| Compound | Space group | Functional | Remark | Result |
|---|---|---|---|---|
| AlCoVTi | #216 | r2SCAN | - | Curie temperature 912 K; mean field temperature 1110 K; Curie Weiss temperature 1100 K; spin wave stiffness 690 meV Å²; exchange stiffness 15 pJ/m |
| InZnAg | #216 | LDA | - | lowest optical phonon at the zone centre (negative if imaginary) 116.3 cm⁻¹ |
| Sn3(BF4)F5 | P21/c | r2SCAN+rVV10 | - | electrons per atom (filled shells, Sn 5s) 1.8; band centre from the valence band top (filled shells, Sn 5s) -2.86 eV; electrons per atom (filled shells, Sn 5p) 0.8; band centre from the valence band top (filled shells, Sn 5p) -3.41 eV; electrons per atom (filled shells, B 2p) 0.8; band centre from the valence band top (filled shells, B 2p) -6.74 eV |
| AgNi(SO4)2 | C2/m | r2SCAN+U | - | Neel temperature 51 K; mean field temperature 95 K; Curie Weiss temperature -130 K; magnon bandwidth 80 meV; fastest magnon speed 18 km/s |
| Rh4Nb4SbAs3 | #215 | PBEsol | - | calculated band gap 0.0 eV |
| Rh2NiHf3 | #123 | MACE-MPA-0 (machine-learned potential) | without LO-TO splitting | top optical phonon 129 cm⁻¹ |
| Ir2Ni2Ti3 | #12 | r2SCAN | - | states at the Fermi level 0.68 per eV per atom |
| TaHfTbN4 | #62 | r2SCAN | - | energy of formation -1.7 eV per atom |